When CdS (wurtzite, zincblende) at ambient pressure is measured, the hole mass is 0.8 m_e (300 K). When zinc-blende CdS (P = 4 GPa) is calculated with PBE, the hole mass (harmonic mean over directions) is 0.294 m_e.

When SnPtS4 (P2/m) is calculated with r²SCAN, the hole mass (harmonic mean over directions) is 0.528 m_e.

We ran r²SCAN on CaZn2P2 (P-3m1, #164) and found that its hole mass (harmonic mean over directions) is 0.242 m_e.

When zinc-blende BAs (biaxially strained by -1.5% in the (001) plane) is calculated with r²SCAN, the hole mass (harmonic mean over directions) is 0.216 m_e, the energy relative to the unstrained cell is 6.965 meV/atom and the mean in-plane stress, positive in tension is -5.220 GPa.

When hexagonal Li3P (+1.5% biaxial strain parallel to (11-20), zero out-of-plane strain) is calculated with WC, the hole mass (harmonic mean over directions) is 0.600 m_e.

When CuPt-ordered GaAlAs2 (R3m) is calculated with PBEsol, the hole mass (harmonic mean over directions) is 0.174 m_e, the shear modulus (Hill average) is 41.23 GPa, the Young's modulus (Hill average) is 103.5 GPa, the Poisson's ratio (Hill average) is 0.256 and the Vickers hardness (empirical estimate) is 6.226 GPa.

We ran PBE+D3(BJ) on wurtzite AlN (P6_3mc, #186) (P = 3 GPa) and found that its hole mass (harmonic mean over directions) is 0.674 m_e.

When Sn5MgO6 (P4mm, #99) (+2.25% biaxial strain parallel to (001), zero out-of-plane strain) is calculated with LDA, the hole mass (harmonic mean over directions) is 1.543 m_e, the energy relative to the unstrained cell is 10.28 meV/atom and the mean in-plane stress, positive in tension is 4.183 GPa.